Calculated properties

Crystal  Symmetry  Theory  Result
TlBaUSe4  I4mm  DFT-HSE06  computed VBM–CBM gap 1.53 eV
Sr2ZnIn7  P-4m2  DFT-r2SCAN  imaginary part of the dielectric constant due to interband transitions at 3 eV 16; imaginary part of the dielectric constant due to interband transitions at 5 eV 3.4
Pmmn RuB2(110) on I4/mmm Ba2SnO4(001)  -  r2SCAN+rVV10  shortest interatomic distance across the interface 1.34 Å; potential step due to the interface dipole 3.29 eV
Li2Zn3O4  P-4m2  DFT-r2SCAN  formation energy from the elements -1.71 eV atom⁻¹